## trigonal PtAl5 in P-3m1
EAM (force field) results
remark: doubtful: it relaxed to a cell whose proportions differ from the given one's by over 8%
volume of the conventional unit cell (6 atoms): 95.65 Å³

## FeCoP in Amm2
PBE results
unit cell volume: 196.3 Å³
number of atoms in the cell: 18

## LuCd2NbO6 in R3
HSE06 results
cell volume V (hexagonal axes): 395.1 Å³
number of formula units Z: 3

## GeSiO4 in Fdd2
SevenNet-l3i5+D3(BJ) (machine-learned potential) results
unit cell volume: 726.7 Å³
number of formula units Z: 8

## orthorhombic ZnSiPSb in I212121
r2SCAN results
unit cell volume: 366.6 Å³
number of atoms in the cell: 16
volume per atom: 22.92 Å³

## tetragonal TiCo3Al2 in P4/mmm
PBEsol results
unit cell volume (6 atoms): 70.60 Å³

## Ba2SrZn in Cmm2
PET-OMAD-S (machine-learned potential) results
unit cell volume: 340.1 Å³
number of formula units Z: 2

## monoclinic Zr3Ga7 in C2/m
PBEsol results
unit cell volume (20 atoms): 342.8 Å³
volume per atom: 17.14 Å³

## orthorhombic WMoTe4 in Pmn21
LDA results
cell volume V: 288.1 Å³
number of formula units Z: 2
volume per atom: 24.01 Å³

## Pb2ZrRuO6 in Fm-3m
PBEsol results
unit cell volume: 522.3 Å³
number of formula units Z: 4

## TaIr in Cmcm
PBEsol results
unit-cell volume (Z = 4): 129.0 Å³

## BaMgBiF in P4/nmm
PET-MAD-S 1.6 (machine-learned potential) results
volume of the conventional unit cell: 215.7 Å³
number of atoms in the cell: 8

## TaIr5 in Cmmm
HSE06 results
conventional cell volume: 173.8 Å³
number of atoms in the cell: 12

## tetragonal LaMn2SiGeC in P4mm
PET-OMat-S (machine-learned potential) results
unit cell volume (Z = 1): 86.15 Å³

## PbSi3C2Ge2 in P3m1
GFN1-xTB (tight binding) results
cell volume (Z = 1): 138.8 Å³
volume per atom: 17.35 Å³

## CsRb2YI6 in R3
r2SCAN+rVV10 results
conventional cell volume (hexagonal axes): 1546 Å³
number of formula units Z: 3